CdHg2SSe2 (#36)
functional: PBEsol
conventional cell volume: 657.6 Å³
number of atoms in the cell: 24
volume per atom: 27.40 Å³

ordered Sn0.2Si0.8C (#8)
functional: GFN1-xTB (tight binding)
conventional cell volume (20 atoms): 232.0 Å³